compound & symmetry & theory & remark & result \\
\hline
Mn₂BaS₂ & I4/mmm & DFT-PBE & - & total magnetic moment per formula unit 0.00 μB \\
VYb₂F₈ & P1̄ & r2SCAN+U & - & net moment per formula unit 0.00 μB \\
CuPtCo & P3m1 & DFT-PBEsol & not the ground state & total magnetic moment per formula unit 0.00 μB \\
Ba₅Ge₃ & P4/ncc & DFT-PBEsol & - & magnetic moment 0.00 μB/formula unit \\
TaCrC₂ & P4/mmm & r2SCAN+rVV10 & another spin order may be lower & total spin moment per formula unit 2.47 μB \\
MoSnO₂F₄ & P4̄2₁m & DFT-r2SCAN & - & net moment 0.00 μB per formula unit \\
Mn₄CdMgS₂Se₄ & P1 & DFT-PBEsol & not the ground state & total magnetic moment per formula unit 20.00 μB \\
Ir₃Mg₂Li & P6̄2m & DFT-r2SCAN & - & magnetic moment 0.00 μB/formula unit \\